crystal & method & remark & result \\
\hline
Si$_{0.875}$Ge$_{0.03125}$Sn$_{0.09375}$/Ge$_{0.625}$Si$_{0.375}$ heterojunction on a (110) Si substrate & HSE06 + spin-orbit coupling & - & electron barrier from the first layer into the second 0.264 eV; hole barrier from the first layer into the second -0.216 eV; calculated first layer's gap 0.527 eV; calculated second layer's gap 0.575 eV \\
Al$_{0.6875}$In$_{0.3125}$P/GaP heterojunction on a (001) GaP substrate & HSE06 + spin-orbit coupling & - & electron barrier from the first layer into the second 0.452 eV; hole barrier from the first layer into the second -0.217 eV; calculated first layer's gap 1.983 eV; calculated second layer's gap 2.218 eV \\
InP0.4375As0.5625/InP0.9375As0.0625 heterojunction on a (001) InP0.9375As0.0625 substrate & HSE06 + spin-orbit coupling & - & electron barrier from the first layer into the second 0.231 eV; hole barrier from the first layer into the second 0.309 eV; calculated first layer's gap 0.765 eV; calculated second layer's gap 1.305 eV \\
Hg$_{0.0625}$Mg$_{0.9375}$S$_{0.6875}$Se$_{0.25}$Te$_{0.0625}$/InP heterojunction on a (110) InP substrate & HSE06 + spin-orbit coupling & this method failed a lab check: barrier for electrons & electron barrier from the first layer into the second -0.420 eV \\
In$_{0.0625}$Ga$_{0.9375}$As$_{0.75}$Sb$_{0.25}$/In$_{0.25}$Ga$_{0.75}$As$_{0.625}$Sb$_{0.375}$ heterojunction on a (001) InP substrate & HSE06 + spin-orbit coupling & - & electron barrier from the first layer into the second 0.020 eV; hole barrier from the first layer into the second -0.106 eV; calculated first layer's gap 0.582 eV; calculated second layer's gap 0.496 eV \\
Ga$_{0.25}$In$_{0.75}$As/In$_{0.375}$Al$_{0.125}$Ga$_{0.5}$As heterojunction on a (001) In$_{0.5}$Al$_{0.5}$As substrate & HSE06 + spin-orbit coupling & - & electron barrier from the first layer into the second 0.316 eV; hole barrier from the first layer into the second 0.0967 eV; calculated first layer's gap 0.450 eV; calculated second layer's gap 0.863 eV \\
AgTaO$_3$/LaGaO$_3$ heterojunction on a (001) AgTaO$_3$ substrate & a dielectric-dependent hybrid + spin-orbit coupling & this method failed a lab check: barrier for electrons & electron barrier from the first layer into the second 1.735 eV \\
Mg$_{0.8125}$Hg$_{0.1875}$Te/Mg$_{0.125}$Cd$_{0.875}$Te heterojunction on a (001) Cd$_{0.8125}$Mg$_{0.1875}$Te substrate & HSE06 + spin-orbit coupling & - & electron barrier from the first layer into the second -0.235 eV; hole barrier from the first layer into the second -0.329 eV; calculated first layer's gap 2.021 eV; calculated second layer's gap 1.457 eV \\